DFT results

| Compound | Symmetry | Case | Theory | Result |
|---|---|---|---|---|
| intermetallic ScZr₂Ir₃ | P3̄m1, trigonal | - | r²SCAN | unscreened plasma energy of free electrons 6.28 eV; least unscreened plasma energy over polarisations 6.23 eV; lowest plasmon 13.95 eV; plasmonic quality −ε1/ε2 at 633 nm 0.24; sunlight absorbed by an opaque piece 40 %; daylight through a 10 nm film 46 % |
| strontium aluminum niobium oxide Sr₂AlNbO₆ | Fm3̄m, cubic | +1.6% strain applied along the [110] axis | HSE06+BSE | binding energy of the lowest direct exciton 0.701 eV; refractive index at 589 nm with excitons 2.196 |